We ran r²SCAN on Ba2O6RbRe in P21/c and found that its distance to the convex hull is 7 meV atom⁻¹, its atomization energy per atom is 5.37 eV atom⁻¹, its density is 6.21 g cm⁻³ and its formation enthalpy with spin-orbit coupling is -2.427 eV atom⁻¹.
When AlBa2SbSe5 in Cmc21 is calculated with r2SCAN+rVV10, the distance to the convex hull is 13 meV atom⁻¹, the atomization energy per atom is 4.21 eV atom⁻¹, the density is 5.17 g cm⁻³ and the formation enthalpy with spin-orbit coupling is -1.480 eV atom⁻¹.
We ran r2SCAN+rVV10 on LaNa4Te8Y3 in R-3m and found that its distance to the convex hull is 5 meV atom⁻¹, its atomization energy per atom is 4.20 eV atom⁻¹, its density is 4.94 g cm⁻³ and its formation enthalpy with spin-orbit coupling is -1.581 eV atom⁻¹.
We ran r2SCAN+rVV10 on Cs2KNbTe4 in I-42m and found that its distance to the convex hull is 46 meV atom⁻¹, its atomization energy per atom is 3.39 eV atom⁻¹, its density is 4.32 g cm⁻³ and its formation enthalpy with spin-orbit coupling is -0.974 eV atom⁻¹.
When CsO18P6VZn in P1 is calculated with r2SCAN+U, the distance to the convex hull is 0.0 meV atom⁻¹ and the density is 3.01 g cm⁻³.
When cubic cesium sodium iron chloride is calculated with r2SCAN+U+rVV10, the distance to the convex hull is 0.0 meV atom⁻¹ and the density is 3.42 g cm⁻³.
We ran r2SCAN+U on Cs2O12Pu3Ru in P-1 and found that its distance to the convex hull is 100 meV atom⁻¹ and its density is 6.61 g cm⁻³.
We ran r2SCAN+rVV10 on AuBa2P in R-3m and found that its distance to the convex hull is 82 meV atom⁻¹, its atomization energy per atom is 3.96 eV atom⁻¹, its density is 5.82 g cm⁻³ and its formation enthalpy with spin-orbit coupling is -0.985 eV atom⁻¹.
We ran r2SCAN+U on F5FeSr in P21/c and found that its distance to the convex hull is 30 meV atom⁻¹ and its density is 3.60 g cm⁻³.
When MnO8PbSe2 in R32 is calculated with r2SCAN+U, the distance to the convex hull is 95 meV atom⁻¹, the density is 5.59 g cm⁻³ and the formation enthalpy with spin-orbit coupling is -1.126 eV atom⁻¹.
When Ca3Mn4O12Sr in Pm is calculated with r2SCAN+U, the distance to the convex hull is 30 meV atom⁻¹ and the density is 4.90 g cm⁻³.
We ran r²SCAN on Cr3NaSe3 in P63/m and found that its distance to the convex hull is 78 meV atom⁻¹, its atomization energy per atom is 3.49 eV atom⁻¹ and its density is 4.74 g cm⁻³.
We ran r2SCAN+rVV10 on Rb4Se8UY3 in R-3m and found that its distance to the convex hull is 6 meV atom⁻¹, its atomization energy per atom is 4.68 eV atom⁻¹, its density is 5.01 g cm⁻³ and its formation enthalpy with spin-orbit coupling is -1.924 eV atom⁻¹.
We ran r²SCAN on Ba2S6TiV in P-3m1 and found that its distance to the convex hull is 28 meV atom⁻¹, its atomization energy per atom is 4.90 eV atom⁻¹ and its density is 4.15 g cm⁻³.
When Cl6Eu5O4Si in C2/c is calculated with r²SCAN, the distance to the convex hull is 0.0 meV atom⁻¹, the atomization energy per atom is 5.15 eV atom⁻¹ and the density is 5.27 g cm⁻³.
When Br2Cl4K2Ta in C2/m is calculated with r2SCAN+rVV10, the distance to the convex hull is 17 meV atom⁻¹, the atomization energy per atom is 3.84 eV atom⁻¹, the density is 3.70 g cm⁻³ and the formation enthalpy with spin-orbit coupling is -1.792 eV atom⁻¹.